Crystal, Symmetry, Functional, Bulk modulus [GPa]
LuBeCrO4, Pnma, r2SCAN, 170